Computed values

With DFT-PBEsol, we obtain for Cd2SiO4 in Pbam a volume of the conventional unit cell of 151.9 Å³ and a number of formula units Z of 2.
With r²SCAN+rVV10, we obtain for Na2Ti2Sb2O in I4/mmm, no. 139 a volume of the conventional unit cell (14 atoms) of 282.8 Å³ and a volume per atom of 20.20 Å³.
With DFT (r2SCAN), we obtain for NaTlF4 in P6_3mc, no. 186 a volume of the conventional unit cell of 163.2 Å³ and a number of atoms in the cell of 12.
With PBEsol+U, we obtain for zircon-type lutetium orthovanadate a volume of the conventional unit cell (Z = 4) of 306.5 Å³.
With hybrid DFT (HSE06), we obtain for Rb2AgAuS2 in P-6m2, no. 187 a volume of the conventional unit cell (6 atoms) of 162.8 Å³ and a volume per atom of 27.14 Å³.
With SevenNet-l3i5 (machine-learned potential), we obtain for Sr2PbHfO6 in Fm-3m, no. 225 a volume of the conventional unit cell (Z = 4) of 596.1 Å³ and a volume per atom of 14.90 Å³.
Calculations on Zr2Co6B in Fm-3m with DFT (r2SCAN) yield a volume of the conventional unit cell of 425.5 Å³ and a number of formula units Z of 4.
With DFT (r2SCAN), we obtain for Ac3ZrAs5 in P6_3/m, no. 176 a volume of the conventional unit cell of 479.2 Å³, a number of formula units Z of 2 and a volume per atom of 26.62 Å³.
Calculations on PtCuAl2 in P-6m2 with vdW-DF-C09 yield a volume of the conventional unit cell of 57.56 Å³ and a number of formula units Z of 1.
Calculations on Ba2Sr2Y2Cu6O13 in Fmm2, no. 42 with r²SCAN+U yield a volume of the conventional unit cell (100 atoms) of 1372 Å³.
Calculations on GeSi9 in I-4, no. 82 with Tersoff (force field) yield a volume of the conventional unit cell of 405.5 Å³ and a number of formula units Z of 2.
With DFT (r2SCAN), we obtain for AgRh2S4 in Fd-3m, no. 227 a volume of the conventional unit cell (56 atoms) of 1027 Å³ and a volume per atom of 18.34 Å³.
With hybrid DFT (HSE06), we obtain for CoS (cobalt(II) sulfide) in F-43m, no. 216 a volume of the conventional unit cell (8 atoms) of 154.3 Å³ and a volume per atom of 19.29 Å³.
Calculations on Al3GaSbAs3 in R3m, no. 160 with PET-OMat-S (machine-learned potential) yield a volume of the conventional unit cell (hexagonal axes, 24 atoms) of 604.6 Å³.
With DFT (r2SCAN), we obtain for Sc4ZrN2 in C2/m, no. 12 a volume of the conventional unit cell of 2118 Å³ and a number of formula units Z of 18.
With SevenNet-l3i5 (machine-learned potential), we obtain for Sr3TiSn2O9 in P-3m1, no. 164 a volume of the conventional unit cell (15 atoms) of 200.1 Å³.
Calculations on NaAgBr2 in P4/mmm, no. 123 with DFT (r2SCAN) yield a volume of the conventional unit cell (Z = 1) of 100.0 Å³.
With DFT-PBEsol, we obtain for RbCuCl2 in C2/m, no. 12 a volume of the conventional unit cell (Z = 2) of 316.8 Å³.
With DFT (r2SCAN), we obtain for YMg3Co in P2_1/m, no. 11 a volume of the conventional unit cell (Z = 2) of 214.2 Å³.
With DFT-PBE, we obtain for Bi2TiAlO6 in P4/mmm a volume of the conventional unit cell (Z = 1) of 117.9 Å³.
With DFT (r2SCAN), we obtain for BaAl2 in Fd-3m a volume of the conventional unit cell (Z = 8) of 615.6 Å³.
Calculations on ZrTa2Si2 in P4/mbm, no. 127 with MACE-MPA-0 (machine-learned potential) yield a volume of the conventional unit cell of 163.9 Å³, a number of atoms in the cell of 10 and a volume per atom of 16.39 Å³.
With r²SCAN+rVV10, we obtain for zincblende tin carbide a volume of the conventional unit cell (Z = 4) of 127.7 Å³.
Calculations on KLiMn2O4 in Immm, no. 71 with r²SCAN+U+rVV10 yield a volume of the conventional unit cell of 183.5 Å³ and a number of formula units Z of 2.
With vdW-DF-cx, we obtain for Sb2OS2 (antimony oxysulfide) in P4/nmm, no. 129 a volume of the conventional unit cell of 197.9 Å³ and a number of atoms in the cell of 10.
Calculations on SrPdCd4 in P-6m2, no. 187 with optB86b-vdW yield a volume of the conventional unit cell of 140.3 Å³ and a number of formula units Z of 1.
With SCAN, we obtain for L12 Au3Ni in Pm-3m, no. 221 a volume of the conventional unit cell of 61.37 Å³ and a number of atoms in the cell of 4.
Calculations on Na2PbP2O7 in P-1, no. 2 with HSE06+D3 yield a volume of the conventional unit cell of 306.2 Å³ and a number of formula units Z of 2.
Calculations on CsTlBr2 in P-3m1, no. 164 with SCAN yield a volume of the conventional unit cell (4 atoms) of 168.1 Å³ and a volume per atom of 42.04 Å³.
Calculations on Zr3TiNb2N6 in C2/m, no. 12 with SevenNet-0 (machine-learned potential) yield a volume of the conventional unit cell of 276.8 Å³ and a number of atoms in the cell of 24.
Calculations on diamond cubic Si in Fd-3m with WC yield a volume of the conventional unit cell of 160.8 Å³ and a number of atoms in the cell of 8.
With DFT (r2SCAN), we obtain for La3N4H3 in R3m, no. 160 a volume of the conventional unit cell (hexagonal axes, Z = 3) of 439.2 Å³.